DFT results

crystal & space group & functional & remark & result & experimental value \\
\hline
LaTi$_{4}$Se$_{8}$ & R$\bar{3}$m, No. 166 & DFT-HSE06 & - & calculated direct gap E$_{g}$^dir 0.87 eV & - \\
Na$_{2}$PSe$_{2}$S & C2/m, No. 12 & DFT-HSE06 & - & calculated direct gap E$_{g}$^dir 3.25 eV; calculated band gap with SOC 2.87 eV & - \\
TlPb$_{2}$LaBr$_{8}$ & P2/m, No. 10 & DFT-HSE06 & - & calculated direct gap E$_{g}$^dir 3.82 eV; calculated band gap with SOC 2.88 eV; calculated direct gap E$_{g}$,dir with spin-orbit coupling included 3.19 eV & - \\
Li$_{2}$GeTe$_{3}$ & Imm2, No. 44 & DFT-HSE06 & - & calculated direct gap E$_{g}$^dir 0.73 eV & - \\
KHF & C2/m, No. 12 & DFT-HSE06 & - & calculated direct gap E$_{g}$^dir 8.24 eV; calculated band gap with SOC 8.05 eV & - \\
LuP2O2N3 & P2_1/c & DFT-HSE06 & - & calculated direct gap E$_{g}$^dir 5.67 eV & - \\
rock-salt MgSe & - & HSE06+D3 & - & calculated direct gap E$_{g}$^dir 3.94 eV; calculated band gap with SOC 2.61 eV; mass density 4.42 g/cm^3; E$_{hull}$ (compound itself excluded from the hull) -723 meV/atom & density 4.2 g/cm³ (rock salt); MgSe (zincblende, F-43m): band gap 4.0 eV \\
C$_{7}$H$_{3}$OClF$_{2}$ & P$\bar{1}$, No. 2 & r²SCAN+rVV10 & - & calculated direct gap E$_{g}$^dir 3.02 eV & - \\
Tl2Cu2USe4 & C2/m & DFT-HSE06 & - & calculated direct gap E$_{g}$^dir 1.76 eV & - \\
Ca2ScRuO6 & P21/c & DFT-HSE06 & - & calculated direct gap E$_{g}$^dir 2.47 eV & - \\
VSi(BO$_{3}$)$_{2}$ & R$\bar{3}$, No. 148 & r²SCAN+U & - & calculated direct gap E$_{g}$^dir 3.64 eV & - \\
CdMn$_{2}$Cl$_{6}$ & P$\bar{3}$1m, No. 162 & DFT-HSE06 & - & calculated direct gap E$_{g}$^dir 4.75 eV & - \\
elpasolite Cs$_{2}$NaErF$_{6}$ & - & DFT-HSE06 & 4f levels left out & calculated direct gap E$_{g}$^dir 9.30 eV & - \\
C3H3BrN2 & P21/c & DFT-HSE06 & - & calculated direct gap E$_{g}$^dir 5.29 eV; calculated band gap with SOC 5.21 eV & - \\
Tl3CuZn2F9 & C2/m & DFT-HSE06 & - & calculated direct gap E$_{g}$^dir 3.29 eV; calculated band gap with SOC 3.15 eV & - \\
BaZrWN4 & P21/m & DFT-HSE06 & - & calculated direct gap E$_{g}$^dir 2.87 eV; calculated band gap with SOC 2.84 eV; calculated direct gap E$_{g}$,dir with spin-orbit coupling included 2.86 eV & - \\
CsK$_{2}$Sn$_{2}$Cl$_{7}$ & Imm2, No. 44 & r²SCAN+rVV10 & - & calculated direct gap E$_{g}$^dir 2.41 eV; calculated band gap with SOC 2.31 eV & - \\
Sc$_{2}$O$_{2}$S & P$\bar{3}$m1, No. 164 & DFT-HSE06 & - & calculated direct gap E$_{g}$^dir 3.93 eV; calculated band gap with SOC 3.16 eV & - \\
BaBe$_{2}$As$_{2}$ & I4/mmm, No. 139 & DFT-r2SCAN & - & calculated direct gap E$_{g}$^dir 0.53 eV & - \\
Ba4MgRe2O12 & R3m & DFT-HSE06 & - & calculated direct gap E$_{g}$^dir 3.56 eV; calculated band gap with SOC 3.36 eV; calculated direct gap E$_{g}$,dir with spin-orbit coupling included 3.49 eV & - \\
AgGa$_{2}$AsS$_{2}$ & P$\bar{4}$m2, No. 115 & HSEsol & - & calculated direct gap E$_{g}$^dir 1.25 eV; mass density 4.98 g/cm^3; E$_{hull}$ (compound itself excluded from the hull) 39 meV/atom & - \\
Sr$_{3}$N$_{2}$ & R$\bar{3}$c, No. 167 & DFT-r2SCAN & - & calculated direct gap E$_{g}$^dir 0.68 eV & - \\
Nb$_{3}$TeBr$_{3}$Cl$_{4}$ & P3m1, No. 156 & DFT-HSE06 & - & calculated direct gap E$_{g}$^dir 1.59 eV; calculated band gap with SOC 1.59 eV; calculated direct gap E$_{g}$,dir with spin-orbit coupling included 1.59 eV & - \\
HoAsO$_{4}$ & I4$_{1}$/amd, No. 141 & GW (G₀W₀@r²SCAN) & 4f levels left out & calculated direct gap E$_{g}$^dir 7.18 eV; quasiparticle weight at the valence band maximum 0.79; QP renormalization factor Z$_{CBM}$ 0.84 & - \\